{"formula": "Na3Bi2MnSe6", "sg": "P-1", "xc": "r²SCAN+rVV10", "total magnetic moment per formula unit [μB]": 4.00}
{"formula": "LiMnPO4", "sg": "I-4", "xc": "r²SCAN+U", "total spin moment [μB/formula unit]": 0.00}